crystal, space group, functional, remark, total magnetic moment per formula unit [μB]
La2MgAg4In intermetallic, P4/mmm, r2SCAN, -, 0.00
BeInAlTe4 (beryllium indium aluminum telluride), I-4, r2SCAN, -, 0.00
YCuAl2 intermetallic, R-3m, r2SCAN, -, 0.00
Pd2Cu3Zn4In intermetallic, R3m, r2SCAN, -, 0.00
PdGeSb, P21/c, r²SCAN+rVV10, -, 0.00
Gd2MgHfO6, P21/m, r2SCAN, -, 0.00
LiAlO2 (lithium aluminum oxide), Pnma, r²SCAN+rVV10, -, 0.00
IrPtP (iridium platinum phosphide), F-43m, PBEsol, -, 0.00
ZnAg2SiS4, P1, r2SCAN, -, 0.00
Na2BeP2, P-421m, r²SCAN+rVV10, -, 0.00
Zn2Sn2As3P, P2221, r²SCAN+rVV10, -, 0.00
Co4O9P2Cl, C2, r²SCAN+U, -, 2.00
CsRbLa2Th2Ti2O12, P4mm, r2SCAN, -, 0.00
Ra2Cu2NpS5 (radium copper neptunium sulfide), C2/m, r2SCAN, -, 0.00
KTl2NiBr6, P21/c, r²SCAN+U+rVV10, -, 0.00
Al2Ga4AuAg2Li3O12, C2/m, r2SCAN, -, 0.00
Ni2SbTe2, R-3m, r²SCAN+rVV10, -, 0.00
In2ThF6 (indium thorium fluoride), P1, HSE06, -, 0.00
FeGeO6H6, P1, PBEsol, -, 4.00
SmRh2Ge2 (samarium rhodium germanide), I4/mmm, r2SCAN, 4f moments left out, 0.00
SrRb2XeO6, Fm-3m, r2SCAN, -, 0.00
VNa2PN4, I-4, r2SCAN, -, 0.00
Ti3NbN4 (titanium niobium nitride), P3m1, r2SCAN, -, 0.00
PaCuAs2 (protactinium copper arsenide), P4/nmm, r2SCAN, -, 0.00